Computed values

r²SCAN run on orthorhombic La7Ir2Sn2 (space group Imm2) finished: mean Bader charge on lanthanum atoms = 1.15 e, mean Bader charge on iridium atoms = -2.14 e, mean Bader charge on tin atoms = -1.89 e
r²SCAN run on hexagonal BaHg2 (space group P6/mmm) finished: mean Bader charge on barium atoms = 1.29 e, mean Bader charge on mercury atoms = -0.64 e
r²SCAN run on monoclinic Pd8Ag2Bi (space group C2/m) finished: mean Bader charge on palladium atoms = -0.12 e, mean Bader charge on silver atoms = 0.13 e, mean Bader charge on bismuth atoms = 0.74 e
r²SCAN run on monoclinic RbAcPtO3 (space group C2/m) finished: mean Bader charge on rubidium atoms = 0.82 e, mean Bader charge on platinum atoms = 0.70 e, mean Bader charge on actinium atoms = 2.22 e, mean Bader charge on oxygen atoms = -1.25 e
r²SCAN run on orthorhombic Y11Mg9Ni4 (space group Cmmm) finished: mean Bader charge on yttrium atoms = 1.15 e, mean Bader charge on nickel atoms = -2.66 e
r²SCAN run on Sr2RhCuAl4 (space group Amm2) finished: mean Bader charge on strontium atoms = 1.32 e, mean Bader charge on rhodium atoms = -3.52 e, mean Bader charge on copper atoms = -2.33 e, mean Bader charge on aluminum atoms = 0.80 e
r²SCAN run on FePt5P (space group P4/mmm) finished: mean Bader charge on iron atoms = 1.10 e, mean Bader charge on platinum atoms = -0.28 e, mean Bader charge on phosphorus atoms = 0.32 e
r²SCAN run on tetragonal Sc2Rh5InB2 (space group P4/mbm) finished: mean Bader charge on scandium atoms = 1.66 e, mean Bader charge on rhodium atoms = -0.72 e, mean Bader charge on indium atoms = 0.46 e, mean Bader charge on boron atoms = -0.10 e
r²SCAN run on tetragonal VCr2Co5 (space group I4/mmm) finished: mean Bader charge on vanadium atoms = 1.02 e, mean Bader charge on chromium atoms = 0.48 e, mean Bader charge on cobalt atoms = -0.39 e
r2SCAN+rVV10 run on monoclinic La4Sb3Se (space group P2/c) finished: mean Bader charge on lanthanum atoms = 1.59 e, mean Bader charge on antimony atoms = -1.65 e, mean Bader charge on selenium atoms = -1.42 e
r²SCAN run on Ac3InGa5O14 (space group P321) finished: mean Bader charge on indium atoms = 1.98 e, mean Bader charge on gallium atoms = 1.92 e, mean Bader charge on actinium atoms = 2.36 e, mean Bader charge on oxygen atoms = -1.33 e
r²SCAN run on monoclinic Ca4AgBi (space group C2/c) finished: mean Bader charge on calcium atoms = 1.20 e, mean Bader charge on silver atoms = -2.42 e, mean Bader charge on bismuth atoms = -2.38 e
r²SCAN run on orthorhombic NaCdAsO4 (space group Pnma) finished: mean Bader charge on sodium atoms = 0.88 e, mean Bader charge on cadmium atoms = 1.40 e, mean Bader charge on arsenic atoms = 2.78 e, mean Bader charge on oxygen atoms = -1.27 e
r²SCAN run on tetragonal Tm2Fe3Si5 (space group P4/mnc) finished: mean Bader charge on thulium atoms = 1.55 e, mean Bader charge on iron atoms = -0.45 e, mean Bader charge on silicon atoms = -0.35 e
r²SCAN run on trigonal Sm2O2Se (space group P-3m1) finished: mean Bader charge on samarium atoms = 2.08 e, mean Bader charge on oxygen atoms = -1.41 e, mean Bader charge on selenium atoms = -1.34 e
r2SCAN+rVV10 run on orthorhombic KTlSe3 (space group Cmc21) finished: mean Bader charge on potassium atoms = 0.80 e, mean Bader charge on thallium atoms = 0.55 e, mean Bader charge on selenium atoms = -0.45 e